1. xenon (No. 229), at 1.5 GPa: PBEsol+D3(BJ) computed smallest direct gap 6.165 eV [measured: Xe (solid, Fm-3m) at ambient pressure: band gap = 9.3 eV (55 K)]
2. CdPo (F-43m): r²SCAN+rVV10 (remark: without scattering by electrons) lattice thermal conductivity along a at 300 K by the Boltzmann equation in r2SCAN 2.46 W/(m K), lattice thermal conductivity along b at 300 K by the Boltzmann equation in r2SCAN 2.46 W/(m K), lattice thermal conductivity along c at 300 K by the Boltzmann equation in r2SCAN 2.46 W/(m K), mean lattice thermal conductivity with one isotope of each element at 300 K by the Boltzmann equation in r2SCAN 2.47 W/(m K), lattice thermal conductivity in its best direction at 300 K by the Boltzmann equation in r2SCAN 2.46 W/(m K)
3. CoFe4B12N12Se3S2 (C2/m): r2SCAN net moment 0.06 μB per atom
4. Pd6HfSn (No. 225): HSE06 density of states within about 0.4 eV of the Fermi level 0.146 states/eV per atom
5. ordered MgSe0.8S0.2 (No. 71), Br_{Se}, site 4j at 0.5 0 0.3, in the growth that favours it most: r²SCAN with HSE06 band edges formation energy with Fermi level in mid gap -0.52 eV
6. CaNi2O4 (No. 141): HSE06 computed least direct gap 2.41 eV
7. Cu2HgSiSe3S (No. 8): r2SCAN energy above hull 11 meV/atom, cohesive energy 3.32 eV/atom, density 5.99 g/cm³, formation energy with spin-orbit coupling -0.388 eV/atom
8. monazite-type strontium selenate, Sr_{i}, in equilibrium with the phases into which the crystal would decompose: r²SCAN with HSE06 band edges (remark: further charges may be stable) formation energy with Fermi level at valence band top (charge +2) -3.25 eV, formation energy with Fermi level at valence band top (charge +1) 0.37 eV, formation energy with Fermi level at valence band top (charge 0) 3.41 eV